Calculated properties

r2SCAN+rVV10 predicts that BeZnSn2As4 in I-4 has a unit cell volume (Z = 2) of 374.9 Å³.

PBE predicts that SrZnVO4 in I4mm has a unit cell volume of 176.6 Å³, a number of formula units Z of 2 and a volume per atom of 12.61 Å³.

LDA predicts that palladium iridium germanide (PdIrGe) in #194 has a unit cell volume (6 atoms) of 84.76 Å³.

PBE predicts that cadmium tin sulfide (CdSnS2) in #140 (remark: doubtful: it relaxed to a cell whose proportions differ from the given one's by over 8%) has a unit cell volume (16 atoms) of 549.3 Å³.

SevenNet-l3i5 (machine-learned potential) gives lanthanum oxide (LaO2) in #2 a unit cell volume (9 atoms) of 148.3 Å³.

r2SCAN+rVV10 predicts that PdTl in P6/mmm has a unit cell volume of 127.4 Å³ and a number of atoms in the cell of 6.

r2SCAN predicts that manganese iron germanide (MnFe2Ge2) in #51 has a unit cell volume (10 atoms) of 140.8 Å³.

LDA gives cadmium carbodiimide in #122 a unit cell volume (32 atoms) of 510.3 Å³.

HSE06 gives zirconium iron oxide (ZrFe5O3) in #157 a unit cell volume (Z = 1) of 108.5 Å³ and a volume per atom of 12.06 Å³.

PBE gives Ga2 N1 Sb1 in #156 a unit cell volume of 79.62 Å³ and a number of formula units Z of 1.

r2SCAN+rVV10 gives Sc4Pd2Ag intermetallic in #166 a unit cell volume (hexagonal axes, Z = 3) of 419.6 Å³ and a volume per atom of 19.98 Å³.

rVV10 gives As1 Mg2 P1 S6 in #146 a unit cell volume (hexagonal axes, Z = 3) of 648.2 Å³.

PBEsol predicts that alpha-copper indium selenide has a unit cell volume of 384.2 Å³ and a number of atoms in the cell of 16.

PBEsol gives Ca2MnO3 in P-3m1 a unit cell volume (6 atoms) of 74.81 Å³.

PBE predicts that alpha-elemental iron has a unit cell volume (2 atoms) of 22.64 Å³.

PBEsol predicts that NiPd3Au7 in Cm has a unit cell volume of 345.8 Å³ and a number of atoms in the cell of 22.

r2SCAN predicts that Nb3Ir2In3 intermetallic in #189 has a unit cell volume of 146.6 Å³ and a number of formula units Z of 1.

HISS+SOC predicts that hafnium zirconium titanium silicide (HfZrTi2Si4) in #6 has a unit cell volume of 125.8 Å³ and a number of atoms in the cell of 8.

PBEsol gives HfNi6Si4 in R-3m a unit cell volume (hexagonal axes) of 385.8 Å³ and a number of atoms in the cell of 33.

GAM predicts that Cu2 O4 Si1 Zn1 in #12 has a unit cell volume (Z = 2) of 177.3 Å³ and a volume per atom of 11.08 Å³.

optB86b-vdW gives yttrium(III) phosphide in #225 a unit cell volume (Z = 4) of 179.4 Å³.

rSCAN predicts that KInS2 in R-3m has a unit cell volume (hexagonal axes, Z = 3) of 286.1 Å³.

r2SCAN+rVV10 gives cesium scandium telluride (CsScTe2) in #164 a unit cell volume of 142.7 Å³ and a number of atoms in the cell of 4.

r2SCAN gives Ti6CrMn2Ir3 intermetallic in #65 a unit cell volume of 336.0 Å³ and a number of atoms in the cell of 24.